Simulation summary

With r2SCAN+rVV10, we obtain for zirconium ditelluride (C2/m) a density of states at the Fermi energy of 0.28 per eV per atom.
Calculations on MnNi4Zn7 (P-1) with r2SCAN yield a density of states at the Fermi energy of 0.46 per eV per atom.
Calculations on Ca3Ni2Zn7 (R-3m) with r2SCAN yield a density of states at the Fermi energy of 0.54 per eV per atom.
Calculations on Y10Ge3Sb3 (P-62m) with r2SCAN yield a density of states at the Fermi energy of 0.62 per eV per atom.
Calculations on La6CoRh2Au (R3) with r2SCAN yield a density of states at the Fermi energy of 0.86 per eV per atom.
Calculations on Mg8PdIn2 (Immm) with r2SCAN yield a density of states at the Fermi energy of 0.36 per eV per atom.
With r2SCAN, we obtain for SrIn (I4/mmm) a density of states at the Fermi energy of 0.47 per eV per atom.
Calculations on CaCoSn3 (I4mm) with r2SCAN yield a density of states at the Fermi energy of 0.44 per eV per atom.
Calculations on Pd3TiSe4 (P-43m) with r2SCAN+rVV10 yield a density of states at the Fermi energy of 0.61 per eV per atom.
With r2SCAN+rVV10, we obtain for Pt2RhTe6 (P-31m) a density of states at the Fermi energy of 0.17 per eV per atom.
With r2SCAN, we obtain for Ba2PtAg3In4 (P-4m2) a density of states at the Fermi energy of 0.55 per eV per atom.
Calculations on Ba3MgIn2 (P4/mmm) with r2SCAN yield a density of states at the Fermi energy of 0.82 per eV per atom.
With r2SCAN, we obtain for Sr2Ni2Sn2N (C2/m) a density of states at the Fermi energy of 0.46 per eV per atom.
Calculations on Sr3Pd2P3 (Cmcm) with r2SCAN yield a density of states at the Fermi energy of 0.31 per eV per atom.
With r2SCAN, we obtain for Fe2Pd6Ga (Fmmm) a density of states at the Fermi energy of 0.49 per eV per atom.
Calculations on Nd4MgRu (F-43m) with r2SCAN yield a density of states at the Fermi energy of 0.89 per eV per atom.
Calculations on V4Co5 (I4/mmm) with r2SCAN yield a density of states at the Fermi energy of 0.74 per eV per atom.
Calculations on Y2AuAs (Cmcm) with r2SCAN yield a density of states at the Fermi energy of 0.39 per eV per atom.
With r2SCAN, we obtain for Ni7AlGe2 (I4/mmm) a density of states at the Fermi energy of 0.44 per eV per atom.
With r2SCAN, we obtain for HfRuPtAl (I-4m2) a density of states at the Fermi energy of 0.20 per eV per atom.
With r2SCAN+rVV10, we obtain for Rb2Np2PuSe6 (C2/m) a density of states at the Fermi energy of 0.25 per eV per atom.
Calculations on RhAg7 (Fm-3m) with r2SCAN yield a density of states at the Fermi energy of 0.39 per eV per atom.
Calculations on Zr3TiZn4 (P4/mmm) with r2SCAN yield a density of states at the Fermi energy of 0.19 per eV per atom.
With r2SCAN, we obtain for MoPdPt4 (C2/m) a density of states at the Fermi energy of 1.04 per eV per atom.
Calculations on TlAg2MnCl6 (P1) with r2SCAN+U+rVV10 yield a density of states at the Fermi energy of 0.19 per eV per atom.
Calculations on Sr2MgZn6 (P-3m1) with r2SCAN yield a density of states at the Fermi energy of 0.49 per eV per atom.
Calculations on Ti4Au2Zn5 (P2/m) with r2SCAN yield a density of states at the Fermi energy of 0.58 per eV per atom.
Calculations on Sr3Au4In (Immm) with r2SCAN yield a density of states at the Fermi energy of 0.47 per eV per atom.
Calculations on CaAg2Ge (P4/nmm) with r2SCAN yield a density of states at the Fermi energy of 0.065 per eV per atom.
Calculations on Ba2CeCu2Te5 (C2/m) with r2SCAN+rVV10 yield a density of states at the Fermi energy of 0.72 per eV per atom.
With r2SCAN, we obtain for Ni2PdCu3 (R-3m) a density of states at the Fermi energy of 0.69 per eV per atom.
With r2SCAN, we obtain for Ba3Ga5 (P63/mmc) a density of states at the Fermi energy of 0.37 per eV per atom.